Simulation summary

We ran HSE06 hybrid DFT on C8H16CuN2O5 in Pmmn and found that its maximum absolute local magnetic moment on Cu (atomic-sphere integration) is 0.72 Bohr magnetons.
We ran HSE06 hybrid DFT on Li2AgPdF6 in P1 and found that its maximum absolute local magnetic moment on Pd (atomic-sphere integration) is 0.62 Bohr magnetons and its maximum absolute local magnetic moment on F (atomic-sphere integration) is 0.11 Bohr magnetons.
When Sn<sub>2</sub>CeRbCl<sub>8</sub> in C2/m is calculated with HSE06 hybrid DFT, the maximum absolute local magnetic moment on Ce (atomic-sphere integration) is 0.98 Bohr magnetons.
We ran HSE06 hybrid DFT on scheelite-type RbOsO₄ and found that its maximum absolute local magnetic moment on Os (atomic-sphere integration) is 0.32 Bohr magnetons.